When a-Ge$_{27}$Te$_{73}$ is calculated with r2SCAN+rVV10 (remark: a learned potential made the glass; this method failed its lab check; its conductivities tend to be low), the κ$_{AF}$(600 K) is 0.128 W/m-K.
We ran r2SCAN+rVV10 on a-In$_{0.61}$Ga$_{0.26}$Sn$_{0.13}$O$_{1.565}$ (remark: a learned potential made the glass; this method failed its lab check; its conductivities tend to be low) and found that its κ$_{AF}$(100 K) is 0.434 W/m-K, its κ$_{AF}$(150 K) is 0.572 W/m-K, its κ$_{AF}$(200 K) is 0.668 W/m-K, its κ$_{AF}$(250 K) is 0.734 W/m-K, its κ$_{AF}$(400 K) is 0.836 W/m-K and its κ$_{AF}$(500 K) is 0.866 W/m-K.
When a-Hf$_{0.59}$Al$_{0.41}$O$_{1.795}$ is calculated with r2SCAN+rVV10 (remark: a learned potential made the glass; this method failed its lab check; its conductivities tend to be low), the κ$_{AF}$(600 K) is 1.11 W/m-K.
We ran r2SCAN+rVV10 on a-La$_{0.59}$Si$_{0.36}$Al$_{0.05}$O$_x$N$_y$ (N/(N+O) = 0.21) (remark: a learned potential made the glass; this method failed its lab check; its conductivities tend to be low) and found that its κ$_{AF}$(100 K) is 0.365 W/m-K, its κ$_{AF}$(150 K) is 0.482 W/m-K, its κ$_{AF}$(200 K) is 0.562 W/m-K, its κ$_{AF}$(250 K) is 0.618 W/m-K, its κ$_{AF}$(400 K) is 0.706 W/m-K and its κ$_{AF}$(500 K) is 0.734 W/m-K.
When a-B$_{0.72}$Si$_{0.2}$C$_{0.08}$ (density 2.234 g/cm³) is calculated with r2SCAN+rVV10 (remark: a learned potential made the glass; this method failed its lab check; its conductivities tend to be low), the κ$_{AF}$(600 K) is 1.23 W/m-K.
We ran r2SCAN+rVV10 on a-Al$_{0.64}$La$_{0.18}$Y$_{0.18}$O$_{1.5}$ (remark: a learned potential made the glass; this method failed its lab check; its conductivities tend to be low) and found that its κ$_{AF}$(100 K) is 0.419 W/m-K, its κ$_{AF}$(150 K) is 0.608 W/m-K, its κ$_{AF}$(200 K) is 0.748 W/m-K, its κ$_{AF}$(250 K) is 0.850 W/m-K, its κ$_{AF}$(400 K) is 1.02 W/m-K and its κ$_{AF}$(500 K) is 1.07 W/m-K.
We ran r2SCAN+rVV10 on a-Zr$_{0.67}$Si$_{0.33}$O$_2$ (remark: a learned potential made the glass; this method failed its lab check; its conductivities tend to be low) and found that its κ$_{AF}$(100 K) is 0.428 W/m-K, its κ$_{AF}$(150 K) is 0.594 W/m-K, its κ$_{AF}$(200 K) is 0.711 W/m-K, its κ$_{AF}$(250 K) is 0.794 W/m-K, its κ$_{AF}$(400 K) is 0.931 W/m-K and its κ$_{AF}$(500 K) is 0.975 W/m-K.
We ran r2SCAN+rVV10 on non-crystalline Hf18.1Al12.8Zr4.6O64.5 (remark: a learned potential made the glass; this method failed its lab check; its conductivities tend to be low) and found that its κ$_{AF}$(100 K) is 0.379 W/m-K, its κ$_{AF}$(150 K) is 0.551 W/m-K, its κ$_{AF}$(200 K) is 0.688 W/m-K, its κ$_{AF}$(250 K) is 0.791 W/m-K, its κ$_{AF}$(400 K) is 0.964 W/m-K and its κ$_{AF}$(500 K) is 1.02 W/m-K.
When amorphous N38Si32H30 at 2.261 g/cm³ is calculated with r2SCAN+rVV10 (remark: a learned potential made the glass; this method failed its lab check; its conductivities tend to be low), the κ$_{AF}$(600 K) is 1.03 W/m-K.
When a-As$_{16}$Se$_{26}$Te$_{58}$ is calculated with r2SCAN+rVV10 (remark: a learned potential made the glass; this method failed its lab check; its conductivities tend to be low), the κ$_{AF}$(100 K) is 0.129 W/m-K, the κ$_{AF}$(150 K) is 0.134 W/m-K, the κ$_{AF}$(200 K) is 0.135 W/m-K, the κ$_{AF}$(250 K) is 0.136 W/m-K, the κ$_{AF}$(400 K) is 0.137 W/m-K and the κ$_{AF}$(500 K) is 0.137 W/m-K.
When a-Ga$_{0.42}$Ge$_{0.3}$W$_{0.2}$In$_{0.08}$O$_{1.95}$ is calculated with r2SCAN+rVV10 (remark: a learned potential made the glass; this method failed its lab check; its conductivities tend to be low), the κ$_{AF}$(100 K) is 0.329 W/m-K, the κ$_{AF}$(150 K) is 0.418 W/m-K, the κ$_{AF}$(200 K) is 0.475 W/m-K, the κ$_{AF}$(250 K) is 0.514 W/m-K, the κ$_{AF}$(400 K) is 0.582 W/m-K and the κ$_{AF}$(500 K) is 0.605 W/m-K.
When a-Ga$_9$Se$_{91}$ is calculated with r2SCAN+rVV10 (remark: a learned potential made the glass; this method failed its lab check; its conductivities tend to be low), the κ$_{AF}$(600 K) is 0.140 W/m-K.